Ga3Al2BN6 [Cm] by PET-OMAD-S (machine-learned potential) → cell volume V 242.5 Å³, number of formula units Z 2, volume per atom 10.11 Å³
KNaNiO3 [Cmcm] by r²SCAN+U → volume of the unit cell 315.1 Å³, number of formula units Z 4, volume per atom 13.13 Å³
Ba15MnO4F24 [Cm] by PBE0 → unit cell volume (Z = 2) 1847 Å³
CrNi3Pt12 [P4/mmm] by r²SCAN → cell volume (Z = 1) 230.6 Å³
Y6Cu3I25 [Cm] by r²SCAN+rVV10 → unit cell volume 2856 Å³, number of atoms in the cell 68
FeRuGa [Cm] by PBEsol (remark: not the ground state) → cell volume V 303.1 Å³, number of atoms in the cell 24
mercury(II) selenide [Cmc2_1] by r²SCAN → conventional cell volume 236.7 Å³, number of atoms in the cell 8, volume per atom 29.59 Å³
Al4As2Se3 [Cc] by r²SCAN → volume of the conventional unit cell 874.1 Å³, number of atoms in the cell 36
Ca5Bi2O2 [P4/mmm] by BLYP → unit cell volume 227.5 Å³, number of formula units Z 1, volume per atom 25.27 Å³
MgCd4S2Se3 [R3m] by r²SCAN → volume of the conventional unit cell (hexagonal axes) 806.5 Å³, number of formula units Z 3
Zr2NbRh [P4/mmm] by r²SCAN → cell volume (4 atoms) 75.60 Å³, volume per atom 18.90 Å³
Sr8Cu2Au [C2/m] by r²SCAN → unit cell volume (Z = 2) 961.2 Å³
Pt3RhAl4 [R3] by MACE-MPA-0 (machine-learned potential) → unit cell volume (hexagonal axes) 347.7 Å³, number of atoms in the cell 24
SbGa3P2As2 [Cm] by GFN1-xTB (tight binding) → cell volume (Z = 2) 351.7 Å³
BaNi2Ge [Pmmn] by r²SCAN → cell volume V (Z = 2) 164.0 Å³
AgCd2InS4 [Cm] by HSE06 → unit cell volume 403.2 Å³, number of formula units Z 2, volume per atom 25.20 Å³
marcasite-type osmium diantimonide by vdW-DF2 → cell volume V 146.7 Å³, number of atoms in the cell 6
In3Se4 [R-3m] by HSE06+D3(BJ) → unit cell volume (hexagonal axes) 504.9 Å³, number of formula units Z 3
YGe2NbO6 [Amm2] by r²SCAN+D3(BJ)-ATM → cell volume (Z = 2) 296.7 Å³
ZnGeS2 [Pnma] by r²SCAN → unit cell volume 348.3 Å³, number of formula units Z 4
RuRh36Sn23 [R3] by r²SCAN → unit-cell volume (hexagonal axes, 180 atoms) 3191 Å³
cubic dicalcium silicide by r²SCAN+rVV10 → volume of the unit cell (Z = 4) 364.0 Å³
Sn3As4 [P63/m] by PBE → conventional cell volume (Z = 2) 471.1 Å³
ZrAuGe2 [P4/nmm] by r²SCAN → unit-cell volume 145.1 Å³, number of atoms in the cell 8